Computed values

At the r2SCAN+U shifted to the HSE06 gap level, monoclinic Co1 Li3 Mn1 O6 (C2) shows a calculated absorption onset energy minus bandgap of 0.05 eV, a direct optical absorption onset E_onset at 10 μm⁻¹ of 2.04 eV, a direct absorption coefficient at 589 nm of 12 per μm and a photovoltaic efficiency limit of a 0.5 μm film from direct optical transitions of 25.9 %.
At the r2SCAN+U shifted to the HSE06 gap level, monoclinic Mn2 O8 Pa1 Rb3 (C2) shows a calculated absorption onset energy minus bandgap of 0.12 eV, a direct optical absorption onset E_onset at 10 μm⁻¹ of 2.50 eV, a direct absorption coefficient at 589 nm of 0.00 per μm and a photovoltaic efficiency limit of a 0.5 μm film from direct optical transitions of 13.8 %.
According to r2SCAN shifted to the HSE06 gap, Li2PuAsN (I4/mcm) has a calculated absorption onset energy minus bandgap of 0.04 eV, a direct optical absorption onset E_onset at 10 μm⁻¹ of 1.27 eV, a direct absorption coefficient at 589 nm of 23 per μm and a photovoltaic efficiency limit of a 0.5 μm film from direct optical transitions of 23.3 %.
According to r2SCAN shifted to the HSE06 gap, hexagonal P3 Sc1 Zn3 (P6_3/mmc) has a calculated absorption onset energy minus bandgap of 0.70 eV, a direct optical absorption onset E_onset at 10 μm⁻¹ of 2.13 eV, a direct absorption coefficient at 589 nm of 9.0 per μm and a photovoltaic efficiency limit of a 0.5 μm film from direct optical transitions of 13.0 %.
According to r2SCAN shifted to the HSE06 gap, triclinic Fe1 Ge1 Si30 (P1) has a calculated absorption onset energy minus bandgap of 0.29 eV, a direct optical absorption onset E_onset at 10 μm⁻¹ of 1.73 eV, a direct absorption coefficient at 589 nm of 28 per μm and a photovoltaic efficiency limit of a 0.5 μm film from direct optical transitions of 25.8 %.
At the r2SCAN shifted to the HSE06 gap level, NaHg2IO6 (R-3) shows a calculated absorption onset energy minus bandgap of 0.98 eV, a direct optical absorption onset E_onset at 10 μm⁻¹ of 3.45 eV, a direct absorption coefficient at 589 nm of 0.00 per μm and a photovoltaic efficiency limit of a 0.5 μm film from direct optical transitions of 3.8 %.
At the r2SCAN+rVV10 shifted to the HSE06 gap level, orthorhombic ordered Ba0.75Sr0.25Te (Cmmm) shows a calculated absorption onset energy minus bandgap of 0.41 eV, a direct optical absorption onset E_onset at 10 μm⁻¹ of 2.94 eV, a direct absorption coefficient at 589 nm of 0.00 per μm and a photovoltaic efficiency limit of a 0.5 μm film from direct optical transitions of 7.9 %.
According to r2SCAN+U+rVV10 shifted to the HSE06 gap, trigonal Cl9 Mn2 Pd1 Tl3 (P-3m1) has a calculated absorption onset energy minus bandgap of 0.13 eV, a direct optical absorption onset E_onset at 10 μm⁻¹ of 2.85 eV, a direct absorption coefficient at 589 nm of 0.00 per μm and a photovoltaic efficiency limit of a 0.5 μm film from direct optical transitions of 13.9 %.
At the r2SCAN shifted to the HSE06 gap level, rhombohedral Ba3 Ir2 O9 (R-3c) shows a calculated absorption onset energy minus bandgap of 0.03 eV, a direct optical absorption onset E_onset at 10 μm⁻¹ of 2.46 eV, a direct absorption coefficient at 589 nm of 0.00 per μm and a photovoltaic efficiency limit of a 0.5 μm film from direct optical transitions of 12.4 %.
According to r2SCAN shifted to the HSE06 gap, CuPt-type In0.5Ga0.5P has a calculated absorption onset energy minus bandgap of 0.17 eV, a direct optical absorption onset E_onset at 10 μm⁻¹ of 2.93 eV, a direct absorption coefficient at 589 nm of 2.4 per μm and a photovoltaic efficiency limit of a 0.5 μm film from direct optical transitions of 26.2 %.
At the r2SCAN shifted to the HSE06 gap level, trigonal Cr1 O6 Os1 Rb1 (P312) shows a calculated absorption onset energy minus bandgap of 0.05 eV, a direct optical absorption onset E_onset at 10 μm⁻¹ of 1.61 eV and a photovoltaic efficiency limit of a 0.5 μm film from direct optical transitions of 31.0 %.
At the r2SCAN+rVV10 shifted to the HSE06 gap level, ZrNI (R-3m) shows a calculated absorption onset energy minus bandgap of 1.40 eV, a direct optical absorption onset E_onset at 10 μm⁻¹ of 3.12 eV, a direct absorption coefficient at 589 nm of 0.00 per μm and a photovoltaic efficiency limit of a 0.5 μm film from direct optical transitions of 2.9 %.
At the r2SCAN+rVV10 shifted to the HSE06 gap level, tetragonal Ag1 Gd1 Te2 (P-42_1m) shows a calculated absorption onset energy minus bandgap of 0.43 eV, a direct optical absorption onset E_onset at 10 μm⁻¹ of 2.29 eV, a direct absorption coefficient at 589 nm of 4.0 per μm and a photovoltaic efficiency limit of a 0.5 μm film from direct optical transitions of 19.5 %.
According to r2SCAN+rVV10 shifted to the HSE06 gap, monoclinic Ce1 Rb3 Sc2 Se6 (C2/m) has a calculated absorption onset energy minus bandgap of 0.54 eV, a direct optical absorption onset E_onset at 10 μm⁻¹ of 4.97 eV, a direct absorption coefficient at 589 nm of 0.00 per μm and a photovoltaic efficiency limit of a 0.5 μm film from direct optical transitions of 2.6 %.
At the r2SCAN+rVV10 shifted to the HSE06 gap level, LiCaAcSe3 (P21/m) shows a calculated absorption onset energy minus bandgap of 0.77 eV, a direct optical absorption onset E_onset at 10 μm⁻¹ of 3.68 eV, a direct absorption coefficient at 589 nm of 0.00 per μm and a photovoltaic efficiency limit of a 0.5 μm film from direct optical transitions of 5.0 %.
At the r2SCAN shifted to the HSE06 gap level, trigonal Ba3 Ca1 O9 Os2 (P-3m1) shows a calculated absorption onset energy minus bandgap of 0.33 eV, a direct optical absorption onset E_onset at 10 μm⁻¹ of 2.84 eV, a direct absorption coefficient at 589 nm of 0.00 per μm and a photovoltaic efficiency limit of a 0.5 μm film from direct optical transitions of 7.4 %.